With r²SCAN, we obtain for Ga4NP2Sb in P3m1 (+1% uniaxial deformation along [1-100]) a volume of 19.9 Å³/atom. Calculations on Ca2Pt4InSb3 in P-4m2 with r²SCAN yield an absorption of a small sphere in water (400 to 700 nm) of 25 μm²/μm³ and an absorption of a small sphere in water (700 to 1350 nm) of 7.6 μm²/μm³. With r²SCAN, we obtain for SrCuZrS3 in Cmcm a magnetisation of 0.044 T and a spin polarisation at Fermi level of 64 %. With r2SCAN+U, we obtain for SrFe2O4 in P2_1/c an elastic constant (C11) of 108 GPa, an elastic constant (C12) of 56.9 GPa, an elastic constant (C13) of 57.3 GPa, an elastic constant (C22) of 157 GPa, an elastic constant (C23) of 63.3 GPa and an elastic constant (C33) of 135 GPa. Calculations on C22H12N2O2S in P-1 (under 1 GPa pressure) with HSE06+D3(BJ) yield a calculated band gap of 1.41 eV. With WC, we obtain for Zr5Ni2 in C2/c a density of states within about 0.4 eV of the Fermi level of 1.191 states/eV per atom. With r²SCAN, we obtain for Al5As3Sb2 in Imm2 a lowest optical phonon at the zone centre (negative if imaginary) of 63.42 cm⁻¹, a mean lattice thermal conductivity at 300 K of 37.77 W/(m K) and a mean lattice thermal conductivity at 300 K with a single isotope of each element of 38.45 W/(m K). Calculations on KW2O5(AsO4) in P2_12_12_1 with r²SCAN yield an electrons per atom (filled shells, K 3p) of 6.0, a band centre from the valence band top (filled shells, K 3p) of -10.64 eV, an electrons per atom (filled shells, W 5d) of 3.1, a band centre from the valence band top (filled shells, W 5d) of -4.10 eV, an electrons per atom (filled shells, As 4s) of 0.5 and a band centre from the valence band top (filled shells, As 4s) of -8.74 eV. Calculations on a V_Rh center in arsenopyrite-type rhodium diphosphide in P2_1/c (Δμ at the growth limit of lowest defect ΔHf) with r2SCAN with HSE06 band edges yield a formation energy with Fermi level at valence band top (charge -1) of 5.16 eV, a formation energy with Fermi level at valence band top (charge -2) of 5.80 eV and a formation energy with Fermi level at valence band top (charge -3) of 7.00 eV. Calculations on titanium dichloride in P-3m1 with HSE yield a calculated layer band gap of 2.68 eV. Calculations on Cd7(HPO4)2(PO4)2(SeO3)2 in P2_1/c with r²SCAN yield an electrons per atom (filled shells, Se 4p) of 2.1, a band centre from the valence band top (filled shells, Se 4p) of -4.74 eV, an electrons per atom (filled shells, O 2p) of 5.1 and a band centre from the valence band top (filled shells, O 2p) of -2.90 eV. Calculations on YCuSnS3 in Cmcm with r2SCAN+SOC yield a r2SCAN gap with the coupling of 1.45 eV. Calculations on Ho2Ru3Ge5 in Ibam with r²SCAN (remark: 4f levels left out) yield a calculated band gap of 0.00 eV. With r2SCAN+rVV10, we obtain for BiInS3 in P21/m a shear modulus of 22.2 GPa, a Young's modulus of 56.5 GPa, a Poisson ratio of 0.27, a density of 5.61 g/cm³, a hydrostatic bulk modulus of 37.3 GPa and a universal anisotropy index of 1.1. With r²SCAN, we obtain for LaAu2Al2 in I4/mmm a reflectance (450 nm) of 49 %, a reflectance (550 nm) of 57 %, a reflectance (633 nm) of 57 % and a reflectance (650 nm) of 57 %. Calculations on a PtSn4/3C-SiC (110) Schottky contact with r²SCAN yield an interface energy of 1.90 J/m². Calculations on Sc2AlN in C2/c with r²SCAN yield a plasma frequency of 2.25 eV, a rms Fermi velocity of 3.14 ×10⁵ m/s, a resistivity times mean free path of 32.6 ×10⁻¹⁶ Ω m², a lowest plasma frequency of 1.19 eV, a highest plasma frequency of 2.65 eV and a resistivity times mean free path along best axis of 24.1 ×10⁻¹⁶ Ω m². With HSE, we obtain for MgLaCuP2 in P3m1 (remark: without LO-TO splitting) a top optical phonon of 364 cm-1. With r²SCAN, we obtain for SrAu4Si in Cmcm a field gradient Vzz (Sr) of -0.77 ×10²¹ V/m², a field gradient's asymmetry (Sr) of 0.45, a quadrupole coupling size (Sr) of 5.67 MHz and a highest NQR line (Sr) of 0.930 MHz. Calculations on Ba3Fe3TaSi2O14 in P321 with r²SCAN (remark: the magnetic order is undecided) yield a net moment of 0.22 μB/atom. With r²SCAN, we obtain for Y3Au7Si4 in C2/m a plasma frequency of 3.53 eV, a rms Fermi velocity of 5.68 ×10⁵ m/s, a resistivity times mean free path of 23.7 ×10⁻¹⁶ Ω m², a lowest plasma frequency of 2.96 eV, a highest plasma frequency of 4.14 eV and a resistivity times mean free path along best axis of 17.8 ×10⁻¹⁶ Ω m². With r²SCAN, we obtain for ScGaS3 in Pnma (calculated at 300 K) a cubic forces at classical thermal displacements percent of harmonic of 18, a four phonon percent of heat carrying phonons scattering of 6 and a tunnelling percent of conductivity of 2. With r2SCAN+U, we obtain for Ag2MnF6 in P4_2/mnm a net moment of 0.33 μB/atom. Calculations on CsFe3(SeO3)2F6 in P-3m1 with HSE yield a sizes of the largest moments within atomic spheres (Fe) of 4.11 μB and a sizes of the largest moments within atomic spheres (O) of 0.12 μB. With r²SCAN, we obtain for Sc3PtAl3Ge2 in P-62m a mean Bader charge (Sc) of 1.51 e, a mean Bader charge (Pt) of -4.20 e, a mean Bader charge (Al) of 1.55 e and a mean Bader charge (Ge) of -2.49 e. Calculations on La2Ir5Zn5 in Pmmm with r²SCAN yield an interband ε2 (0.5 eV) of 58, an interband ε2 (0.75 eV) of 41, an interband ε2 (1 eV) of 38, an interband ε2 (1.25 eV) of 33, an interband ε2 (1.5 eV) of 31 and an interband ε2 (2 eV) of 18. Calculations on a (100) film of NbFe4B2 (about 8 Å thick (on the ordered crystal's own axes)) with PBEsol+DMFT yield a largest lasting moment of a d shell in the paramagnet of 1.955 μB and a largest instantaneous moment of a d shell of 2.426 μB. With HSE, we obtain for a Ni_Te center in CaTe2O5 in P2_1/c (Wyckoff position 4e at (0.35, 0.14, 0.49)) a transition level above valence band (-2/-4) of 4.23 eV and a transition level below conduction band (-2/-4) of 0.48 eV. With r²SCAN, we obtain for amorphous Fe63Ni23Nb14 (remark: a learned potential made the glass; some cells are partly ordered) a harmonic heat capacity (500 K) of 0.393 J/(g K) and a harmonic heat capacity (600 K) of 0.396 J/(g K). With HSE, we obtain for AgAl2SbSe2 in I-4m2 a calculated least direct gap of 1.08 eV. Calculations on BaMg9Al3 in C2/m with r²SCAN (remark: metallic, and in good metals electrons carry most of the heat) yield a bulk over shear modulus of 1.39, a longitudinal sound speed of 5.88 km/s, a transverse sound speed of 3.57 km/s, a mean sound speed of 3.94 km/s, a Debye temperature of 412 K and a minimum lattice thermal conductivity of 0.89 W/(m K). With r2SCAN+rVV10, we obtain for Cs3Pu2ZrSe6 in C2/m an electrons per atom (filled shells, Se 4p) of 4.7 and a band centre from the Fermi level (filled shells, Se 4p) of -3.49 eV.